r2SCAN run on As2S9 (R32) finished: calculated Eg = 2.55 eV
r2SCAN run on Fr2CoO3 (Cmcm) finished: magnetic ordering temperature in the mean-field approximation = 1040 K, Curie–Weiss temperature = -1050 K, total magnon bandwidth W_mag = 118 meV, highest magnon speed = 54 km s⁻¹, minimum magnon velocity v_min = 6.0 km s⁻¹
r2SCAN+U+rVV10 run on TlWH2Cl8 (P-1) finished: electron effective mass = 2.00 m_0
r2SCAN+rVV10 with HSE06 band edges run on rhombohedral Ni3C (01-12) on orthorhombic MgTi2O5 (001) (remark: this method failed a lab check: a barrier's change between two metals on one substrate) finished: Schottky barrier Φn = 0.77 eV, Schottky barrier Φp = 3.68 eV
HSE06+SOC run on Ca5Sb3F (I4/mcm), mobile holes (h⁺) finished: (S²σ/τ)_max at T = 300 K subject to abs(S) ≥ 100 μV/K = 2.7 ×10¹⁰ W/(m K² s), (S²σ/τ)_max at T = 600 K subject to abs(S) ≥ 100 μV/K = 8.9 ×10¹⁰ W/(m K² s), (S²σ/τ)_max at T = 900 K subject to abs(S) ≥ 100 μV/K = 19 ×10¹⁰ W/(m K² s)
r2SCAN run on ZnPt2O6 (P-31m) finished: R at λ = 450 nm = 24 %, R at λ = 550 nm = 20 %, R at λ = 633 nm = 16 %, R at λ = 650 nm = 17 %
r2SCAN run on Ag5Ga3 (P-4m2) finished: interband ε2 at 3 eV = 8.3, interband ε2 at 5 eV = 3.4
HSE06 run on Ba2MgS2Cl2 (I4/mmm) finished: calculated Eg = 3.53 eV